DFT results

Task: estimate the r²SCAN+DMFT at 600 K with a fixed double counting result for Ti2TcFe in Fm-3m.
Answer: magnetic-ion share of the DMFT DOS at the gap edge where that share is smaller (0 if gapless or if a wide band sets the gap) 0.00 %

Task: estimate the r²SCAN+DMFT at 600 K result for Ca2TaMoO6 in P21/c (double counting: following, kelvin: 600).
Answer: magnetic-ion share of the DMFT DOS at the gap edge where that share is smaller (0 if gapless or if a wide band sets the gap) 69 %

Task: estimate the PBEsol+DMFT at 600 K with a fixed double counting result for Co4Pd in C2/c (double counting: fixed, bands: pbesol, kelvin: 600).
Answer: magnetic-ion share of the DMFT DOS at the gap edge where that share is smaller (0 if gapless or if a wide band sets the gap) 0.00 %

Task: estimate the PBEsol+DMFT at 600 K with a fixed double counting result for Co13Ni10B6 in Fm-3m (double counting: fixed, bands: pbesol, kelvin: 600).
Answer: magnetic-ion share of the DMFT DOS at the gap edge where that share is smaller (0 if gapless or if a wide band sets the gap) 0.00 %

Q: What does PBEsol+DMFT at 600 K with a fixed double counting give for Fe$_3$CrB$_3$ in Pnma (double counting: fixed, bands: pbesol, kelvin: 600)?
A: The magnetic-ion share of the DMFT DOS at the gap edge where that share is smaller (0 if gapless or if a wide band sets the gap) is 0.00 %.

Task: estimate the r²SCAN+DMFT at 600 K with J = 0 eV and a fixed double counting result for SnTi$_3$O in Cmcm (j: 0.0, double counting: fixed, bands: r2scan, kelvin: 600).
Answer: magnetic-ion share of the DMFT DOS at the gap edge where that share is smaller (0 if gapless or if a wide band sets the gap) 0.00 %

Task: estimate the r²SCAN+DMFT at 600 K with U = 3 eV and a fixed double counting result for B2 PdAl in Pm-3m (u: 3.0, double counting: fixed, bands: r2scan, kelvin: 600).
Answer: magnetic-ion share of the DMFT DOS at the gap edge where that share is smaller (0 if gapless or if a wide band sets the gap) 0.00 %

Q: What does r²SCAN+DMFT at 600 K give for Nb$_3$TiBa$_4$O$_{12}$ in Im$\bar{3}$m (double counting: following, bands: r2scan, kelvin: 600)?
A: The magnetic-ion share of the DMFT DOS at the gap edge where that share is smaller (0 if gapless or if a wide band sets the gap) is 0.00 %.

Task: estimate the r²SCAN+DMFT at 600 K with a fixed double counting result for L12 FePt3 in Pm-3m.
Answer: magnetic-ion share of the DMFT DOS at the gap edge where that share is smaller (0 if gapless or if a wide band sets the gap) 0.00 %

Task: estimate the r²SCAN+DMFT at 600 K with a fixed double counting result for CoNi3 in P63/mmc (double counting: fixed, bands: r2scan, kelvin: 600).
Answer: magnetic-ion share of the DMFT DOS at the gap edge where that share is smaller (0 if gapless or if a wide band sets the gap) 0.00 %

Task: estimate the r²SCAN+DMFT at 600 K with a fixed double counting result for Zn$_2$MnAs$_2$ in Ibam.
Answer: magnetic-ion share of the DMFT DOS at the gap edge where that share is smaller (0 if gapless or if a wide band sets the gap) 0.00 % and mean persistent Mn moment (DMFT) 4.07 μB

Task: estimate the r²SCAN+DMFT at 600 K with a fixed double counting result for Mo2Ga2C in P63/mmc.
Answer: magnetic-ion share of the DMFT DOS at the gap edge where that share is smaller (0 if gapless or if a wide band sets the gap) 0.00 %